First-principles data

Within HSE06 hybrid DFT, GaB3N4 in P-43m, no. 215 is found to have a hole mass (harmonic mean over directions) of 0.619 m_e and an energy of mixing from BN and GaN in the F-43m structure of 357.0 meV/atom.
Pb4SnSe3Te2 in I4mm, no. 107 was studied in TASK, where its hole mass (harmonic mean over directions) equals 0.178 m_e.
Mg2CdZnSe4 in P-4m2, no. 115 was studied in PBEsol+U, where its hole mass (harmonic mean over directions) equals 0.364 m_e.
Within rev-vdW-DF2, W2SeTe3 in P21/m is found to have a hole mass (harmonic mean over directions) of 1.645 m_e.
Within DFT (PBEsol), CsLiTe in P4/nmm, no. 129 is found to have a hole mass (harmonic mean over directions) of 0.702 m_e, a shear modulus (Hill average) of 9.75 GPa, a Young's modulus (Hill average) of 24.66 GPa, an elastic constant C11 of 33.88 GPa and an elastic constant C12 of 8.11 GPa.
Within DFT (PBEsol), BeCdHgSe3 in P3m1, no. 156 (ε_biax = +1% in the (0001) plane, all other strains zero) (remark: doubtful: the gap is so narrow that the bands may be inverted) is found to have a hole mass (harmonic mean over directions) of 0.095 m_e.
Within MGGAC, Y2Sc2AlN5 in R-3m, no. 166 is found to have a hole mass (harmonic mean over directions) of 0.438 m_e.
Within r2SCAN meta-GGA, ordered Ta1.5Nb0.5O5 in Cm, no. 8 (P = 8 GPa) (remark: doubtful: the cell's symmetry or starting geometry may have kept it from a lower structure) is found to have a hole mass (harmonic mean over directions) of 2.579 m_e.
Within r2SCAN+D3(BJ), a 2D sheet of Sc2S2BrI in Pmm2, no. 25 (2 monolayers) is found to have a hole mass (harmonic mean over directions) of 0.372 m_e.
Within rev-vdW-DF2, Cl in Cmce is found to have a hole mass (harmonic mean over directions) of 3.541 m_e.
Within optB88-vdW, SiCl3 in R-3, no. 148 (-0.8% biaxial strain parallel to (0001)) (remark: doubtful) is found to have a hole mass (harmonic mean over directions) of 2.157 m_e.
K4AuI2Cl in P-1, no. 2 was studied in DFT (PBEsol) (remark: doubtful), where its hole mass (harmonic mean over directions) equals 1.886 m_e.
Within r2SCAN meta-GGA, ScAl2N3 in I-4m2, no. 119 (remark: doubtful) is found to have a hole mass (harmonic mean over directions) of 1.771 m_e.